Compound, Space group, Method, Remark, Result
TaV5Cr6, Cmmm, r2SCAN, -, magnetic moment per formula unit 4.39 μB
BiO12SmV2W2, #4, r²SCAN+U, 4f moments left out, total spin moment 4.00 μB/formula unit
thallium platinum iodide Tl6PtI4, #229, r²SCAN+rVV10, -, total magnetic moment 0.00 μB per formula unit
Pa-Pd-Sn compound PaPd2Sn, #225, r2SCAN, -, magnetic moment per formula unit 0.7 μB
Ti2TaW, Imma, r2SCAN, -, net moment per formula unit 1.4 μB
Fe-Co compound Fe7Co, #139, PBEsol, -, magnetic moment per formula unit 17.67 μB
Nb3Mn8Ir, P3m1, r2SCAN, -, magnetic moment 0.00 μB per formula unit
barium hafnium ruthenium oxide Ba4Hf3RuO12, #123, PBEsol, another spin order may be lower, total spin moment 1.40 μB per formula unit
CaRuSb2Te6, #26, r²SCAN+rVV10, -, total spin moment per formula unit 0.00 μB
B2O6SnZr, #148, r²SCAN+rVV10, -, magnetic moment per formula unit 0.00 μB
antiperovskite OSnSr3, -, PBE, -, net magnetisation 0.00 μB per formula unit
dicalcium manganate, #139, WC, not the ground state, total spin moment 3.00 μB per formula unit
manganese cobalt arsenide MnCoAs, #25, PBEsol, another spin order may be lower, magnetic moment 2.96 μB/formula unit
Ta-Co-Pt-Al compound TaCoPtAl, #216, SCAN, another spin order may be lower, net magnetic moment 1.87 μB per formula unit
lithium iridium oxide Li4IrO5, #15, r2SCAN, -, total magnetic moment 0.00 μB/formula unit
RbNaLi2O2, P4/nmm, r2SCAN, -, magnetic moment 0.00 μB per formula unit